Simulation summary

## orthorhombic SrGd2O4(001) covered by rock-salt TbN(100)
r2SCAN+rVV10 results
work of separation: 1.89 J/m²
shortest distance across: 2.29 Å
interface dipole: -0.95 eV